DFT results

DFT-r2SCAN gives Fe12 Sc1 (space group #139) a formation energy of 0.02 eV atom⁻¹. DFT-r2SCAN predicts that Ag2 La1 Sr1 (space group #38) has an average QTAIM charge of Sr of 1.29 e, an average QTAIM charge of La of 1.28 e and an average QTAIM charge of Ag of -1.29 e. DFT-r2SCAN predicts that As3 Ba2 In1 Pt4 (space group #115) has an ωp of 3.75 eV, a Fermi velocity vF (rms) of 4.44 ×10⁵ m/s, a figure of merit ρ0λ of 16.7 ×10⁻¹⁶ Ω m², a minimum plasma frequency of 2.15 eV, a highest plasma frequency ωp in any direction of 4.33 eV and a ρλ product along the best axis of 12.6 ×10⁻¹⁶ Ω m². SG4 predicts that a Ga atom occupying a Sb lattice site in La3 Sb1 (space group #221) (1 out of 8) (remark: doubtful: it includes the strain energy of another functional's geometry) has a ΔE_sub of 1.65 eV. DFT-HSE06 predicts that Be1 Te2 Zn1 (space group #156) (-0.75% (0001) biaxial strain) has a calculated smallest valence-to-conduction band gap at the same k-point of 2.801 eV. DFT-r2SCAN predicts that As2 Cd1 Ge1 S2 Zn2 (space group #119) has a formation energy of -0.55 eV atom⁻¹. DFT-r2SCAN predicts that Ba1 Ga1 Mg1 (space group #62) has an average QTAIM charge of Ba of 1.06 e, an average QTAIM charge of Mg of 1.15 e and an average QTAIM charge of Ga of -2.21 e. DFT-HSE06 predicts that Ti2 W5 (space group #12) has a formation energy of -0.02 eV atom⁻¹. DFT-r2SCAN gives trimanganese carbide (space group #63) an average QTAIM charge of Mn of 0.49 e and an average QTAIM charge of C of -1.48 e. DFT-r2SCAN gives CaCuZn (space group Pmma) a principal EFG component Vzz at the Ca site of -1.36 ×10²¹ V/m², an electric field gradient asymmetry η at the calcium nucleus of 0.24, a modulus of the calcium nuclear quadrupole coupling e²Qq/h of 1.34 MHz, a highest-frequency Ca NQR line of 0.285 MHz, a principal EFG component Vzz at the Cu site of 4.01 ×10²¹ V/m² and an electric field gradient asymmetry η at the copper nucleus of 0.20. DFT-HSE06 predicts that Ag2NiSn (space group P4/nmm) (remark: doubtful: it relaxed to a cell whose proportions differ from the given one's by over 8%) has a bulk modulus of 102 GPa. DFT-r2SCAN predicts that Ba3LaIr2O9 (space group C2/c) has a mass per unit volume of 7.76 g/cm3. DFT-r2SCAN predicts that the CdSe(0001)–NbC interface has an interface energy per unit area of 0.0422 J/m². DFT-r2SCAN gives Ru2 Sn7 Y3 (space group #65) a spectral reflectance R(λ) at 450 nm of 50 %, a spectral reflectance R(λ) at 550 nm of 51 %, a spectral reflectance R(λ) at 633 nm of 51 % and a spectral reflectance R(λ) at 650 nm of 52 %. DFT-r2SCAN gives Zn substituting for Li in LiMgH3 (space group R-3) (1 in 8) a ΔE_sub of 3.20 eV. DFT-r2SCAN gives TiNiPt2 (space group P4/mmm) a C11 of 368 GPa, a C12 of 187 GPa, a C13 of 180 GPa, a C33 of 357 GPa, a C44 of 140 GPa and a C66 of 161 GPa.